monoclinic Zr3Ru2Si4 (C2/m, #12) was studied in DFT-r2SCAN, where its interband ε2 (0.5 eV) equals 54, its interband ε2 (0.75 eV) equals 43, its interband ε2 (1 eV) equals 30, its interband ε2 (1.25 eV) equals 25, its interband ε2 (1.5 eV) equals 23 and its interband ε2 (2 eV) equals 20.
a Ba2ZrO4(001) [I4/mmm]/InAs(110) [F-43m] junction was studied in r2SCAN+rVV10, where its work of separation equals 0.60 J/m², its shortest distance across equals 2.15 Å and its interface dipole equals -2.58 eV.
The H_{i} defect in alpha-germanium selenide (at the chemical potential limit most favorable to the defect) was studied in r2SCAN+rVV10 with HSE06 band edges, where its formation energy with Fermi level at valence band top (charge +1) equals 0.70 eV and its formation energy with Fermi level at valence band top (charge -1) equals 2.44 eV.
Within DFT-r2SCAN, the H_{i}–Zr_{Sc} center in cubic scandium oxide (Ia-3, #206) is found to have a metastable transition level above valence band (+2/+1) of 4.14 eV, a metastable transition level above valence band (+1/0) of 1.13 eV, a metastable transition level above valence band (0/-1) of 4.70 eV and a metastable transition level above valence band (-1/-2) of 4.58 eV.
an Y2C contact to AlN(0001) was studied in r2SCAN with HSE06 band edges (remark: this method failed its lab check), where its electron barrier equals 2.97 eV and its hole barrier equals 2.64 eV.
G-type cerium disilicate was studied in r2SCAN+U, where its bulk modulus equals 87 GPa.
Bi2ZnPtO6 (P21/c) was studied in DFT-HSE06, where its theoretical band gap equals 2.41 eV.
Within DFT-r2SCAN, triclinic SrGeO3 (strontium germanate) (P-1, #2) is found to have a highest polar longitudinal frequency of 856 cm-1.
monoclinic V3MoSe8 (Pm, #6) was studied in DFT-HSE06, where its theoretical band gap equals 0.00 eV.
Within DFT-r2SCAN, NbAu4 (I4/m) (-0.8% uniaxial strain along [001]) is found to have a lowest optical phonon at the zone centre (negative if imaginary) of 76.26 cm⁻¹.
Within r2SCAN+rVV10, a (2 1 3) slab of tetragonal NbAu3 (I4/mmm, #139) is found to have a work function of 4.92 eV.
hexagonal YScGa (P-62m, #189) was studied in DFT-r2SCAN, where its formation energy equals -0.57 eV/atom.
non-crystalline InSnSiWOx (In:Sn:Si:W = 63:23:8:6) was studied in r2SCAN+rVV10 (remark: a learned potential made the glass), where its harmonic heat capacity (500 K) equals 0.433 J/(g K) and its harmonic heat capacity (600 K) equals 0.448 J/(g K).
Within DFT-r2SCAN, 193Ir Mössbauer spectroscopy of orthorhombic Sr3IrGe3 (Cmcm, #63) is found to have an isomer shift against Ir metal (Ir) of -0.12 mm/s.
Within HSE06+SOC, n-type carriers in tetragonal In2SiTe (I-42d, #122) is found to have a Seebeck coefficient at 600 K (doping 1e+18 per cm³) of -272 μV/K, a Seebeck coefficient at 600 K (doping 1e+19 per cm³) of -146 μV/K and a Seebeck coefficient at 600 K (doping 1e+20 per cm³) of -139 μV/K.
Within DFT-r2SCAN, Cs3RbCa2F9 (P-3m1) is found to have a field gradient Vzz (Rb) of 1.39 ×10²¹ V/m², a field gradient's asymmetry (Rb) of 0.00, a quadrupole coupling size (Rb) of 4.50 MHz, a highest NQR line (Rb) of 2.25 MHz, a field gradient Vzz (Ca) of -0.20 ×10²¹ V/m² and a field gradient's asymmetry (Ca) of 0.00.
Within r2SCAN+rVV10, amorphous C81H19 at 2.482 g/cm³ (remark: a learned potential made the glass) is found to have a Cahill-Pohl minimum thermal conductivity at 300 K of 1.9 W/(m K), a Cahill-Pohl minimum thermal conductivity at high temperature of 4.5 W/(m K), a longitudinal speed of sound of 13.1 km/s and a transverse speed of sound of 7.80 km/s.
The K_{i}–Zr_{Si} center in α-quartz silica (P3_221, #154) was studied in DFT-r2SCAN, where its binding energy (positive if they attract) (Zr_Si(0) + K_i(+1) → Zr_Si–K_i(+1)) equals 0.23 eV.
cubic Rb2NiSnF6 (Fm-3m, #225) was studied in r2SCAN+U, where its nearest neighbours (Ni–F) equals 2.02 Å, its nearest neighbours (Sn–F) equals 2.35 Å and its nearest neighbours (Rb–F) equals 3.09 Å.
Within DFT-r2SCAN, monoclinic Sc4Bi2AsP (P2/m, #10) is found to have an elastic constant (C46) of 14.7 GPa.
triclinic ZrTiO4 (zirconium titanate) (P1, #1) was studied in DFT-r2SCAN (remark: signs depend on the cell's orientation), where its piezoelectric strain coefficient (d31) equals -1.2 pC/N, its piezoelectric strain coefficient (d32) equals -1.8 pC/N, its piezoelectric strain coefficient (d33) equals 0.3 pC/N, its piezoelectric strain coefficient (d34) equals 0.4 pC/N, its piezoelectric strain coefficient (d35) equals -1.7 pC/N and its piezoelectric strain coefficient (d36) equals 5.5 pC/N.
monoclinic GaSi3C3N (Pm, #6) was studied in DFT-r2SCAN (remark: without LO-TO splitting), where its highest zone-center phonon frequency equals 854 cm-1.
a HfO2(111) [Fm-3m]/BeSe(111)A [F-43m] junction, coincidence cell 2 was studied in r2SCAN+rVV10, where its work of separation equals 1.84 J/m², its shortest distance across equals 1.59 Å and its interface dipole equals -0.476 eV.
Within DFT-r2SCAN, tetragonal ScAlN2 (P4/mmm, #123) ((001) biaxial strain, ε = +0.8%) is found to have a lowest optical phonon at the zone centre (negative if imaginary) of 107.0 cm⁻¹.
Within DFT-r2SCAN, orthorhombic Pd3PtAu2 (Cmmm, #65) is found to have an elastic constant (C44) of 84.3 GPa, an elastic constant (C55) of 76.1 GPa and an elastic constant (C66) of 47.5 GPa.
Within DFT-r2SCAN, a (1 0 0) slab of tetragonal PtPd3Ni4 (I4/mmm, #139) (5.7-Å-thick slab) is found to have a work function of 4.73 eV.
Within r2SCAN+SOC, monoclinic AgMgGaTe3 (Cm, #8) (remark: The undoped crystal's own electrons and holes change the coefficient by 10 μV/K or more up to 10¹⁸ per cm³ at 600 K and up to 10¹⁹ at 900 K, and the second set's often at heavier doping and lower temperature too. Those values, of which some even have their sign reversed, hang on the gap, and on giving electrons and holes the same relaxation time. r2SCAN usually makes a gap too narrow. HSE06 gives these bands a gap of 0.97 eV) is found to have a undoped conductivity over relaxation time (best conducting, 300 K) of 5.3e-05 ×10¹⁸ per Ω m s, a undoped conductivity over relaxation time (best conducting, 600 K) of 0.052 ×10¹⁸ per Ω m s, a undoped conductivity over relaxation time (best conducting, 900 K) of 0.67 ×10¹⁸ per Ω m s, a undoped conductivity over relaxation time (second, 300 K) of 1.8e-05 ×10¹⁸ per Ω m s, a undoped conductivity over relaxation time (second, 600 K) of 0.015 ×10¹⁸ per Ω m s and a undoped conductivity over relaxation time (second, 900 K) of 0.16 ×10¹⁸ per Ω m s.
Sc4RhPd2 (Cmmm) was studied in DFT-r2SCAN, where its interband ε2 (0.5 eV) equals 36, its interband ε2 (0.75 eV) equals 41, its interband ε2 (1 eV) equals 41, its interband ε2 (1.25 eV) equals 24, its interband ε2 (1.5 eV) equals 20 and its interband ε2 (2 eV) equals 12.
The Cr_{Cu} defect in orthorhombic Cu2HgSiSe4 (Pmn2_1, #31) was studied in r2SCAN with HSE06 band edges, where its unpaired electrons (charge +1) equals 4 and its unpaired electrons (charge 0) equals 5.
A (1 0 0) slab of orthorhombic GaAlN2 (Pca2_1, #29) (8.2-Å-thick slab) was studied in DFT-PBEsol, where its surface electron affinity equals 3.60 eV.
P-3m1 MgI2(0001) on P-4m2 AlInAs2(100) [zincblende (110)] was studied in r2SCAN+rVV10, where its work of separation equals 0.178 J/m², its shortest distance across equals 3.72 Å and its interface dipole equals -0.203 eV.
tetragonal ScIr4B4 (P4_2/nmc, #137) was studied in DFT-r2SCAN, where its quadrupole coupling size (B) equals 0.545 MHz and its highest NQR line (B) equals 0.297 MHz.